Calculated properties

Q: What does HSE06 give for Fr2NaMoF6 (space group Fm-3m)?
A: The max abs(m) in Mo atomic spheres is 1.77 μB.

Q: What does HSE06 give for NaHg$_{2}$F$_{6}$ (space group C2/m)?
A: The max abs(m) in Hg atomic spheres is 0.18 μB and the max abs(m) in F atomic spheres is 0.16 μB.

Task: estimate the HSE06 result for LiAgMn$_{2}$Br$_{6}$ (space group R3).
Answer: max abs(m) in Mn atomic spheres 4.54 μB

Q: What does HSE06 give for Tl$_{2}$CoF$_{4}$ (space group C2/m)?
A: The max abs(m) in Co atomic spheres is 2.63 μB.